Compound	Symmetry	Method	Mean Bader atomic volume of iron [Å^3]	Mean Bader atomic volume of nickel [Å^3]	Mean Bader atomic volume of iridium [Å^3]
Fe3NiIr4	I4/mmm	r²SCAN	9.3	9.9	16.8